{"formula": "hexagonal TiNbFe4", "sg": "#186", "xc": "PBEsol", "remark": "doubtful; another spin order may be lower", "magnetic moment per formula unit [μB]": 1.21}
{"formula": "monoclinic SbAs3Se6", "sg": "#6", "xc": "r2SCAN+rVV10", "magnetic moment per formula unit [μB]": 0.00}
{"formula": "TaCdPbSb", "sg": "P4/nmm", "xc": "r²SCAN", "magnetic moment per formula unit [μB]": 0.00}
{"formula": "cubic LaCu7O12", "sg": "#204", "xc": "r2SCAN+U", "magnetic moment per formula unit [μB]": 0.00}
{"formula": "monoclinic K2EuSiSe5", "sg": "#14", "xc": "BLYP", "magnetic moment per formula unit [μB]": 7.00}
{"formula": "tetragonal Mg3BN3", "sg": "#123", "xc": "r²SCAN", "magnetic moment per formula unit [μB]": 0.00}
{"formula": "hexagonal W3VS8", "sg": "#187", "xc": "r2SCAN+D3(BJ)", "remark": "another spin order may be lower", "magnetic moment per formula unit [μB]": 0.95}
{"formula": "tetragonal Lu2MgZrN4", "sg": "#139", "xc": "r²SCAN", "magnetic moment per formula unit [μB]": 0.00}
{"formula": "Nb2CoAl3", "sg": "Cmmm", "xc": "r²SCAN", "remark": "another spin order may be lower", "magnetic moment per formula unit [μB]": 1.71}
{"formula": "tetragonal NbFeIr2", "sg": "#123", "xc": "LDA", "remark": "other calculations of this phase find no net moment", "magnetic moment per formula unit [μB]": 0.60}
{"formula": "tetragonal La2NiIr3Sn4", "sg": "#115", "xc": "r²SCAN", "magnetic moment per formula unit [μB]": 0.00}
{"formula": "hexagonal Ti2FeAl3", "sg": "#194", "xc": "r²SCAN", "magnetic moment per formula unit [μB]": 0.00}
{"formula": "trigonal TlHf3S6", "sg": "#164", "xc": "r2SCAN+rVV10", "magnetic moment per formula unit [μB]": 0.00}
{"formula": "tetragonal MgIn2S4", "sg": "#82", "xc": "r²SCAN", "magnetic moment per formula unit [μB]": 0.00}
{"formula": "Mg4Pt2GaSi", "sg": "P-6m2", "xc": "r2SCAN+rVV10", "magnetic moment per formula unit [μB]": 0.00}
{"formula": "tetragonal CoPt2Zn", "sg": "#99", "xc": "HSE06", "remark": "another spin order may be lower", "magnetic moment per formula unit [μB]": 2.27}